{"formula": "Rb2AcYS4", "sg": "P2/m", "xc": "SevenNet-l3i5 (machine-learned potential)", "cell volume (8 atoms) [Å³]": 244.6, "volume per atom [Å³]": 30.58}